DFT results

clinopyroxene CaMgSi2O6 / DFT-HSE06 / HSE06 Fermi surface complexity factor for electrons 1 / me* (HSE06, lightest direction) 0.42 m₀ / me* (HSE06, heaviest direction) 0.48 m₀ / min[E_CB2(k) − E_CB1(k)] for k near the CBM (HSE06) 1.93 eV / assured Fermi surface complexity factor for electrons from HSE06 1 / assured conduction-band density of states effective mass at the HSE06 level 0.44 m₀
Ba2CaP2 in Cmcm / DFT-HSE06 / HSE06 Fermi surface complexity factor for electrons 1.3 / me* (HSE06, lightest direction) 0.24 m₀ / me* (HSE06, heaviest direction) 1.47 m₀ / min[E_CB2(k) − E_CB1(k)] for k near the CBM (HSE06) 0.26 eV / assured Fermi surface complexity factor for electrons from HSE06 1.3 / assured conduction-band density of states effective mass at the HSE06 level 0.48 m₀